DFT results

| crystal | space group | functional | result |
|---|---|---|---|
| hexagonal BiRh$_{2}$Tl | P$\bar{6}$m2 | r2SCAN | unit-cell volume (4 atoms) 82.32 Å³ |
| trigonal AuGaSeTe | P3m1 | PBEsol | volume of the conventional unit cell (4 atoms) 109.2 Å³; volume per atom 27.29 Å³ |
| tetragonal Ag$_{3}$Au$_{3}$Cu$_{2}$ | P$\bar{4}$m2 | EAM (force field) | unit cell volume (8 atoms) 125.9 Å³ |
| orthorhombic CsNa$_{2}$RbSSe | Amm2 | PET-MAD-S 1.6 (machine-learned potential) | volume of the unit cell 1465 Å³; number of atoms in the cell 48 |
| PdCu | R-3m | TM | conventional cell volume (hexagonal axes, 6 atoms) 78.24 Å³ |
| monoclinic Ni$_{2}$O$_{4}$Sr | P2$_{1}$/m | r2SCAN+U | unit cell volume (28 atoms) 336.6 Å³ |
| monoclinic AlLuO$_{6}$Y$_{2}$ | P2$_{1}$/c | r2SCAN | cell volume 235.8 Å³; number of formula units Z 2 |
| monoclinic C$_{2}$FeLi$_{6}$MnO$_{14}$P$_{2}$ | Pm | r2SCAN+U | unit cell volume (Z = 1) 268.1 Å³ |
| rhombohedral Au$_{3}$BiSn$_{3}$ | R$\bar{3}$ | PBEsol | unit cell volume (hexagonal axes, 42 atoms) 1071 Å³; volume per atom 25.51 Å³ |
| trigonal Ag$_{2}$CoInPd | P3m1 | MACE-MPA-0 (machine-learned potential) | unit cell volume (5 atoms) 93.29 Å³ |
| CsBeB3O6 | Pna21 | r2SCAN | unit cell volume 559.2 Å³; number of atoms in the cell 44 |
| cubic Nb$_{3}$Rh | Pm$\bar{3}$n | optPBE-vdW | cell volume V (8 atoms) 138.3 Å³; volume per atom 17.28 Å³ |
| orthorhombic ClF$_{3}$Na$_{2}$Pd | Amm2 | SevenNet-0 (machine-learned potential) | volume of the conventional unit cell (Z = 2) 224.6 Å³; volume per atom 16.04 Å³ |
| rhombohedral BeCs$_{4}$P$_{2}$ | R$\bar{3}$m | r2SCAN | volume of the conventional unit cell (hexagonal axes) 858.0 Å³; number of atoms in the cell 21 |
| trigonal Ga$_{5}$InP$_{6}$ | P31m | PET-OMAD-S (machine-learned potential) | unit cell volume (12 atoms) 251.0 Å³ |
| monoclinic Co$_{2}$CrO$_{6}$Pd$_{3}$ | C2/m | PBEsol | cell volume V (Z = 2) 248.1 Å³ |
| orthorhombic titanium orthosilicate (TiSiO$_{4}$) | Cmmm | rigid-ion Morse (force field) | unit cell volume 112.4 Å³; number of atoms in the cell 12 |
| monoclinic Ba$_{2}$Ga$_{2}$Ge | C2/m | r2SCAN | unit cell volume 619.2 Å³; number of atoms in the cell 20 |
| triclinic Ge$_{3}$Pt$_{4}$Se$_{4}$Sn | P1 | PBEsol | conventional cell volume 225.8 Å³; number of atoms in the cell 12 |
| tetragonal Si$_{3}$Tc$_{5}$ | I4/mcm | r2SCAN | cell volume 425.0 Å³; number of formula units Z 4 |
| cubic CuIr | Pm$\bar{3}$m | vdW-DF2 | cell volume V 29.00 Å³; number of atoms in the cell 2 |
| orthorhombic CuPtRuTa | Pmmm | BEEF-vdW | conventional cell volume (Z = 1) 59.42 Å³ |
| monoclinic In$_{4}$SSe$_{5}$ | Cm | rVV10 | unit cell volume (20 atoms) 530.0 Å³ |
| rhombohedral indium fluoride (InF$_{3}$) | R$\bar{3}$c | r2SCAN | cell volume (hexagonal axes) 354.9 Å³; number of atoms in the cell 24 |
| LaGaO3 | P63/mmc | PBEsol | unit-cell volume 139.7 Å³; number of atoms in the cell 10; volume per atom 13.97 Å³ |
| PbZrO3 | Amm2 | SevenNet-0 (machine-learned potential) | volume of the conventional unit cell 152.3 Å³; number of atoms in the cell 10 |
| monoclinic Cl$_{4}$Gd$_{2}$S | C2/c | PBE+U | volume of the unit cell (28 atoms) 684.6 Å³ |
| monoclinic O$_{10}$Ta$_{3}$V | Pm | PBEsol | unit-cell volume 186.6 Å³; number of formula units Z 1 |
| tetragonal C$_{2}$HfZr | P4/nmm | r2SCAN | cell volume V 102.3 Å³; number of atoms in the cell 8 |
| orthorhombic gallium monoxide (GaO) | Pnnm | r2SCAN | unit-cell volume (8 atoms) 118.5 Å³; volume per atom 14.81 Å³ |
| Co5Pt3SiGe3 | P3m1 | PBEsol | cell volume V (Z = 1) 151.9 Å³ |
| hexagonal As$_{2}$AuBa$_{2}$Rh | P$\bar{6}$m2 | r2SCAN+rVV10 | unit cell volume (Z = 1) 156.3 Å³ |